Simulation summary

| Compound | Space group | System | Theory | Remark | Result |
|---|---|---|---|---|---|
| chalcopyrite CdSb2Sn | - | - | PBEsol | - | G_H 18.44 GPa; E_VRH 48.41 GPa; single-crystal elastic constant C11 59.19 GPa; single-crystal elastic constant C12 35.01 GPa; single-crystal elastic constant C13 34.95 GPa; single-crystal elastic constant C33 59.01 GPa |
| Ir3GaB (iridium gallium boride) | R-3m | - | MACE-MPA-0 (machine-learned potential) | - | G_H 83.00 GPa; E_VRH 220.2 GPa; single-crystal elastic constant C11 395.3 GPa; single-crystal elastic constant C12 188.5 GPa; single-crystal elastic constant C13 113.0 GPa; single-crystal elastic constant C33 318.0 GPa |
| Gd3SnS (gadolinium tin sulfide) | Pm-3m | - | MACE-MPA-0 (machine-learned potential) | - | G_H 20.71 GPa; E_VRH 55.49 GPa; single-crystal elastic constant C11 121.1 GPa; single-crystal elastic constant C12 25.88 GPa; single-crystal elastic constant C44 10.95 GPa; Voigt-Reuss-Hill Poisson ratio ν_VRH 0.340 |
| intermetallic OsIn3 | P4_2/mnm | - | PBEsol | - | G_H 59.21 GPa; E_VRH 149.8 GPa; single-crystal elastic constant C11 184.2 GPa; single-crystal elastic constant C12 72.32 GPa; single-crystal elastic constant C13 77.90 GPa |
| AlAs2BiGa2 | P3m1 | with the lattice vectors of Ga2AlAs2Sb | GAM | - | G_H 27.75 GPa; E_VRH 70.99 GPa; single-crystal elastic constant C11 90.88 GPa; single-crystal elastic constant C12 37.54 GPa; single-crystal elastic constant C13 28.06 GPa; single-crystal elastic constant C33 113.8 GPa |
| intermetallic ScPtAg2 | P4/mmm | - | SevenNet-0 (machine-learned potential) | - | G_H 26.21 GPa; E_VRH 72.77 GPa; single-crystal elastic constant C11 149.5 GPa; single-crystal elastic constant C12 121.7 GPa; single-crystal elastic constant C13 82.47 GPa; single-crystal elastic constant C33 124.9 GPa |
| Ge3N8Si3 | P-6 | - | PBEsol | - | G_H 97.80 GPa; E_VRH 254.0 GPa; single-crystal elastic constant C11 343.3 GPa; single-crystal elastic constant C12 168.1 GPa; single-crystal elastic constant C13 100.7 GPa |
| Ag2Co5Cu | Cmmm | - | EAM (force field) | - | G_H 43.36 GPa; E_VRH 118.7 GPa; Voigt-Reuss-Hill Poisson ratio ν_VRH 0.368; polycrystalline longitudinal sound velocity 4.761 km s⁻¹; polycrystalline transverse sound velocity 2.173 km s⁻¹; Debye temperature Θ_D from the average sound velocity 310.3 K |
| intermetallic ScMn2Al4 | I4/mmm | with the lattice vectors of ScMn2Ga4 | MACE-MPA-0 (machine-learned potential) | - | G_H 59.07 GPa; E_VRH 141.8 GPa; single-crystal elastic constant C11 172.2 GPa; single-crystal elastic constant C12 89.79 GPa; single-crystal elastic constant C13 13.14 GPa; single-crystal elastic constant C33 152.0 GPa |
| intermetallic HfZrCrMo3 | R3m | - | PET-OMat-S (machine-learned potential) | - | G_H 57.95 GPa; E_VRH 157.6 GPa; max. Γ phonon freq. (computed cell) 330.0 cm⁻¹; ΔH_mix relative to HfZrCr4 (F-43m) and HfZrMo4 (F-43m) 15.76 meV per atom; Voigt-Reuss-Hill Poisson ratio ν_VRH 0.359; polycrystalline longitudinal sound velocity 5.223 km s⁻¹ |
| CuAgCdGeS2Te2 | C2 | - | PET-OMat-S (machine-learned potential) | - | G_H 16.13 GPa; E_VRH 43.49 GPa; Voigt-Reuss-Hill Poisson ratio ν_VRH 0.348; polycrystalline longitudinal sound velocity 3.600 km s⁻¹; polycrystalline transverse sound velocity 1.739 km s⁻¹; Debye temperature Θ_D from the average sound velocity 195.7 K |
| K4O5Pd2S | Cm | - | SevenNet-l3i5 (machine-learned potential) | - | G_H 18.20 GPa; E_VRH 49.13 GPa; max. Γ phonon freq. (computed cell) 474.9 cm⁻¹; Voigt-Reuss-Hill Poisson ratio ν_VRH 0.349; polycrystalline longitudinal sound velocity 4.440 km s⁻¹; polycrystalline transverse sound velocity 2.136 km s⁻¹ |
| Ba2Sc2O5 (barium scandium oxide) | P2_1/c | - | SevenNet-l3i5 (machine-learned potential) | - | G_H 14.23 GPa; E_VRH 39.54 GPa; Voigt-Reuss-Hill Poisson ratio ν_VRH 0.389; polycrystalline longitudinal sound velocity 4.637 km s⁻¹; polycrystalline transverse sound velocity 1.977 km s⁻¹; Debye temperature Θ_D from the average sound velocity 235.6 K |
| Pb2Mg3SnS6 (lead magnesium tin sulfide) | P3m1 | - | PBEsol | - | G_H 36.61 GPa; E_VRH 93.09 GPa; single-crystal elastic constant C11 105.1 GPa; single-crystal elastic constant C12 43.13 GPa; single-crystal elastic constant C13 49.51 GPa; single-crystal elastic constant C33 117.9 GPa |
| Ti2Al3 | C2/m | - | SevenNet-l3i5 (machine-learned potential) | doubtful: it relaxed to a cell whose proportions differ from the given one's by over 8% | G_H 36.19 GPa; E_VRH 97.88 GPa; Voigt-Reuss-Hill Poisson ratio ν_VRH 0.352; polycrystalline longitudinal sound velocity 6.572 km s⁻¹; polycrystalline transverse sound velocity 3.138 km s⁻¹; Debye temperature Θ_D from the average sound velocity 417.3 K |
| BaAl2Ga2O7 (barium aluminum gallium oxide) | P6_3/m | under 4.5 GPa pressure | MACE-MPA-0 (machine-learned potential) | - | G_H 70.46 GPa; E_VRH 184.0 GPa; single-crystal elastic constant C11 243.7 GPa; single-crystal elastic constant C12 127.6 GPa; single-crystal elastic constant C13 92.49 GPa; single-crystal elastic constant C33 310.6 GPa |